Simulation summary

crystal & symmetry & method & result \\
\hline
P4/nmm LaOF(101) on R-3c Al2O3(0001) & - & r2SCAN+rVV10 with HSE06 band edges & valence offset (film less substrate) 0.211 eV; conduction offset (film less substrate) -1.59 eV \\
tetragonal Co5FeGa2 & I4/mmm, tetragonal & r2SCAN & density 8.78 g/cm³; energy above competing phases 40 meV/atom; cohesive energy 4.38 eV/atom; states at Fermi level 0.37 per eV per atom \\
Y5Al & C2/m & r2SCAN & net moment 0.00 μB/atom \\
monoclinic BrClH2O2Pb2 & Cm, monoclinic & r2SCAN & energy of formation -1.23 eV/atom \\